Computed values

When Ag3HgVO4 [P1, #1] is calculated with r²SCAN+U, the volume of the conventional unit cell is 138.4 Å³ and the number of atoms in the cell is 9. We ran r²SCAN on SrAg2Au [R3m] and found that its unit cell volume (hexagonal axes, Z = 3) is 295.1 Å³. We ran r²SCAN on Mn2Ir4ZnGa [P4/mmm, #123] and found that its volume of the unit cell (8 atoms) is 110.0 Å³. When Ba24CrTe15O72 [P3m1, #156] is calculated with r²SCAN, the volume of the conventional unit cell is 1704 Å³ and the number of atoms in the cell is 112.